Calculated properties

[r2SCAN] Nb2NiRuSn2 [I-42d], Mössbauer hyperfine parameters of 119Sn: Sn Mössbauer shift δ (w.r.t. CaSnO3 or SnO2) = 1.47 mm/s, Sn quadrupole splitting = 0.28 mm/s, Vzz(Sn) = 2.93 ×10²¹ V/m², EFG asymmetry parameter η at the Sn site = 0.98
[r2SCAN] La2AgSn [P4/mmm], Mössbauer hyperfine parameters of 119Sn: Sn Mössbauer shift δ (w.r.t. CaSnO3 or SnO2) = 1.98 mm/s, Sn quadrupole splitting = 0.19 mm/s, Vzz(Sn) = -2.31 ×10²¹ V/m², EFG asymmetry parameter η at the Sn site = 0.00
[r2SCAN] Au3InSn [Pmmn], 119Sn Mössbauer spectrum: Sn Mössbauer shift δ (w.r.t. CaSnO3 or SnO2) = 2.38 mm/s, Sn quadrupole splitting = 0.72 mm/s, Vzz(Sn) = -8.38 ×10²¹ V/m², EFG asymmetry parameter η at the Sn site = 0.44
[r2SCAN+rVV10] SnGe2TeSe2 [Cmc2_1], Mössbauer hyperfine parameters of 119Sn: Sn Mössbauer shift δ (w.r.t. CaSnO3 or SnO2) = 3.47 mm/s, Sn quadrupole splitting = -0.50 mm/s, Vzz(Sn) = 5.98 ×10²¹ V/m², EFG asymmetry parameter η at the Sn site = 0.25
[r2SCAN] Cu6SnO8 [Fm-3m], Mössbauer hyperfine parameters of 119Sn: Sn Mössbauer shift δ (w.r.t. CaSnO3 or SnO2) = 0.38 mm/s, Sn quadrupole splitting = 0.00 mm/s, Vzz(Sn) = 0.05 ×10²¹ V/m², EFG asymmetry parameter η at the Sn site = 0.00
[r2SCAN] La2Pt2Sn [P4/mbm], 119Sn Mössbauer spectrum: Sn Mössbauer shift δ (w.r.t. CaSnO3 or SnO2) = 2.08 mm/s, Sn quadrupole splitting = -0.23 mm/s, Vzz(Sn) = 2.72 ×10²¹ V/m², EFG asymmetry parameter η at the Sn site = 0.00
[r2SCAN] ZnNiSnO(PO4)2 [Pnma], Mössbauer hyperfine parameters of 119Sn: Sn Mössbauer shift δ (w.r.t. CaSnO3 or SnO2) = -0.04 mm/s, Sn quadrupole splitting = -0.95 mm/s, Vzz(Sn) = 11.3 ×10²¹ V/m², EFG asymmetry parameter η at the Sn site = 0.32
[r2SCAN+rVV10] MgSnBi2 [I-42d], Mössbauer hyperfine parameters of 119Sn: Sn Mössbauer shift δ (w.r.t. CaSnO3 or SnO2) = 2.09 mm/s, Sn quadrupole splitting = -0.08 mm/s, Vzz(Sn) = 0.91 ×10²¹ V/m², EFG asymmetry parameter η at the Sn site = 0.00
[r2SCAN] HfNb2Sn [P4/mmm], 119Sn Mössbauer spectrum: Sn Mössbauer shift δ (w.r.t. CaSnO3 or SnO2) = 1.42 mm/s, Sn quadrupole splitting = -0.26 mm/s, Vzz(Sn) = 3.10 ×10²¹ V/m², EFG asymmetry parameter η at the Sn site = 0.00
[r2SCAN] SrCaGa2Sn2 [P6_3/mmc], Mössbauer hyperfine parameters of 119Sn: Sn Mössbauer shift δ (w.r.t. CaSnO3 or SnO2) = 1.92 mm/s, Sn quadrupole splitting = 0.81 mm/s, Vzz(Sn) = -9.79 ×10²¹ V/m², EFG asymmetry parameter η at the Sn site = 0.00
[r2SCAN+rVV10] Ca2Sn2Bi3 [C2/m], Mössbauer hyperfine parameters of 119Sn: Sn Mössbauer shift δ (w.r.t. CaSnO3 or SnO2) = 2.36 mm/s, Sn quadrupole splitting = -1.06 mm/s, Vzz(Sn) = 12.3 ×10²¹ V/m², EFG asymmetry parameter η at the Sn site = 0.48
[r2SCAN] LaPdAuSn2 [I-4m2], 119Sn Mössbauer spectrum: Sn Mössbauer shift δ (w.r.t. CaSnO3 or SnO2) = 1.73 mm/s, Sn quadrupole splitting = -0.76 mm/s, Vzz(Sn) = 8.67 ×10²¹ V/m², EFG asymmetry parameter η at the Sn site = 0.62
[r2SCAN+rVV10] C6H18MnN4Se3Sn [P-1], Mössbauer hyperfine parameters of 119Sn: Sn Mössbauer shift δ (w.r.t. CaSnO3 or SnO2) = 1.55 mm/s, Sn quadrupole splitting = 1.04 mm/s, Vzz(Sn) = -11.0 ×10²¹ V/m², EFG asymmetry parameter η at the Sn site = 0.96
[r2SCAN] Y4Pd15Sn [P4/mmm], 119Sn Mössbauer spectrum: Sn Mössbauer shift δ (w.r.t. CaSnO3 or SnO2) = 1.74 mm/s, Sn quadrupole splitting = 0.21 mm/s, Vzz(Sn) = -2.53 ×10²¹ V/m², EFG asymmetry parameter η at the Sn site = 0.00
[r2SCAN+rVV10] PdSnTe3 [C2/m], Mössbauer hyperfine parameters of 119Sn: Sn Mössbauer shift δ (w.r.t. CaSnO3 or SnO2) = 1.95 mm/s, Sn quadrupole splitting = 0.07 mm/s, Vzz(Sn) = -0.87 ×10²¹ V/m², EFG asymmetry parameter η at the Sn site = 0.09
[r2SCAN] Ba8PdSn2 [C2/m], Mössbauer hyperfine parameters of 119Sn: Sn Mössbauer shift δ (w.r.t. CaSnO3 or SnO2) = 1.94 mm/s, Sn quadrupole splitting = -0.55 mm/s, Vzz(Sn) = 6.08 ×10²¹ V/m²